{"compound": "Al4Ga2AuLa", "space_group": "P4/mmm", "method": "r2SCAN meta-GGA", "cell volume (Z = 1) [Å³]": 155.1}
{"compound": "TlMgCl3", "space_group": "P63/mmc", "method": "DFT (PBEsol)", "unit cell volume (10 atoms) [Å³]": 246.2}
{"compound": "VWNb2C4", "space_group": "Cm", "method": "HISS+SOC", "unit cell volume (Z = 2) [Å³]": 167.4, "volume per atom [Å³]": 10.46}
{"compound": "chalcopyrite CuBSe2", "space_group": "I-42d", "method": "DFT (PBEsol)", "unit cell volume (16 atoms) [Å³]": 264.7, "volume per atom [Å³]": 16.54}
{"compound": "Ag4Mg3Ca2", "space_group": "Cmce", "method": "r2SCAN meta-GGA", "cell volume [Å³]": 807.8, "number of atoms in the cell": 36}
{"compound": "Ni2FeLuB2", "space_group": "Cmmm", "method": "r2SCAN meta-GGA", "cell volume (12 atoms) [Å³]": 127.6, "volume per atom [Å³]": 10.63}
{"compound": "PbBi6Te10", "space_group": "R-3m", "method": "PBE+D3(BJ)", "volume of the conventional unit cell (hexagonal axes, Z = 3) [Å³]": 1717, "volume per atom [Å³]": 33.66}
{"compound": "InBi2TeSe3Cl", "space_group": "Cm", "method": "DFT (PBEsol)", "conventional cell volume [Å³]": 439.2, "number of atoms in the cell": 16}
{"compound": "Co16Nb6Si7 G phase", "method": "r2SCAN meta-GGA", "volume of the conventional unit cell (116 atoms) [Å³]": 1392}
{"compound": "MgO", "method": "MS2", "cell volume V (Z = 4) [Å³]": 74.72}
{"compound": "Mg3Co4Ga", "space_group": "P4/mmm", "method": "r2SCAN meta-GGA", "remark": "doubtful: it relaxed to a cell whose proportions differ from the given one's by over 8%", "volume of the unit cell [Å³]": 108.2, "number of atoms in the cell": 8, "volume per atom [Å³]": 13.52}
{"compound": "BaTi2O4", "space_group": "Pnma", "method": "r2SCAN+U", "unit-cell volume [Å³]": 355.9, "number of formula units Z": 4}